According to PET-OMat-S (machine-learned potential), intermetallic TiFePb in P63/mmc, no. 194 (remark: not the ground state) has a lowest q = 0 optical phonon frequency ν_opt (minus sign if imaginary) of -61.14 cm^-1.
According to HSE06 + spin-orbit coupling, n-type carriers in intermetallic HfAuGa in P-6m2, no. 187 has a Seebeck coefficient (1e+18 cm⁻³ doping, 300 K) of -14 μV/K, a Seebeck coefficient (1e+19 cm⁻³ doping, 300 K) of -14 μV/K, a Seebeck coefficient (1e+20 cm⁻³ doping, 300 K) of -15 μV/K and a Seebeck coefficient (1e+21 cm⁻³ doping, 300 K) of -13 μV/K.
At the r2SCAN meta-GGA level, MgZn4Al2 in I4/mmm shows a second-order elastic constant C11 of 131 GPa, a second-order elastic constant C12 of 42.6 GPa, a second-order elastic constant C13 of 56.0 GPa, a second-order elastic constant C33 of 130 GPa, a second-order elastic constant C44 of 24.7 GPa and a second-order elastic constant C66 of 16.8 GPa.
According to r²SCAN+rVV10, Ca3GeBr8 in R-3m, no. 166 has a calculated Eg (monolayer) of 3.71 eV and a calculated smallest direct gap of the isolated layer of 4.00 eV.